DFT results

According to PET-OMat-S (machine-learned potential), R8 Sn (R-3) has a volume of the conventional unit cell (hexagonal axes, 24 atoms) of 773.3 Å³ and a volume per atom of 32.22 Å³.
According to SCAN, RbTaP2O8 (C2/m) has a volume of the conventional unit cell of 375.5 Å³, a number of atoms in the cell of 24 and a volume per atom of 15.64 Å³.
At the PBEsol level, CaCoH3 (Pm-3m) shows a volume of the conventional unit cell (5 atoms) of 41.65 Å³ and a volume per atom of 8.330 Å³.
According to r2SCAN+rVV10, CaGa₂O₇P₂ (R32) has a volume of the conventional unit cell (hexagonal axes) of 523.6 Å³ and a number of formula units Z of 3.